Computed values

With MACE-MPA-0 (machine-learned potential), we obtain for Ca1 Cl6 Mg1 Tl2 (R3̄) a unit cell volume (hexagonal axes, Z = 3) of 840.0 Å³. Calculations on Ba3 Cr1 La1 O12 Tc3 (Pmm2) with r²SCAN+U yield a unit cell volume (Z = 1) of 256.2 Å³. Calculations on Ta2O5 (Pbam) with SevenNet-l3i5+D3(BJ) (machine-learned potential) yield a unit cell volume of 238.4 Å³ and a number of atoms in the cell of 14. With r²SCAN+D3(BJ)-ATM, we obtain for La4 N2 O3 (Pnnm) a unit cell volume of 312.8 Å³ and a number of atoms in the cell of 18. Calculations on Cu3 Mg2 O6 V1 (C2/m) with r²SCAN+rVV10 yield a unit cell volume of 260.4 Å³ and a number of formula units Z of 2. Calculations on half-Heusler TiPtGe (F4̄3m) with PET-OMAD-S+D3(BJ) (machine-learned potential) yield a unit cell volume (12 atoms) of 200.9 Å³. With hybrid DFT (HSE06), we obtain for β-tridymite SiO2 (P63/mmc) a unit cell volume of 202.3 Å³ and a number of formula units Z of 4. Calculations on ordered Mg₀.₅Zn₀.₂₅Hg₀.₂₅Te (Pmm2) with PET-MAD-S 1.6 (machine-learned potential) yield a unit cell volume (8 atoms) of 261.8 Å³ and a volume per atom of 32.72 Å³. Calculations on 2H-AgGaO₂ (P6₃/mmc) with PET-OMAD-S (machine-learned potential) yield a unit cell volume of 95.44 Å³ and a number of atoms in the cell of 8. Calculations on CuSn4 (Ccce) with DFT-PBE yield a unit cell volume of 491.4 Å³, a number of atoms in the cell of 20 and a volume per atom of 24.57 Å³. Calculations on AuAlC2O6 (R-3) with DFT (LDA) yield a unit cell volume (hexagonal axes) of 298.6 Å³, a number of atoms in the cell of 30 and a volume per atom of 9.953 Å³. With DFT (r2SCAN), we obtain for Au2 Pd2 Sn1 (P3m1) a unit cell volume of 94.49 Å³ and a number of atoms in the cell of 5. Calculations on Ga1 La2 Te1 (Cmcm) with PET-MAD-S 1.6 (machine-learned potential) yield a unit cell volume of 500.7 Å³ and a number of formula units Z of 4. With r²SCAN+rVV10, we obtain for K2PmYS4 (P2/m) a unit cell volume (8 atoms) of 210.2 Å³ and a volume per atom of 26.27 Å³. Calculations on zincblende ZnO with hybrid DFT (HSE06) yield a unit cell volume of 95.45 Å³ and a number of atoms in the cell of 8. With DFT (r2SCAN), we obtain for La4Ti2W7O27 (P321) a unit cell volume of 1051 Å³ and a number of formula units Z of 2.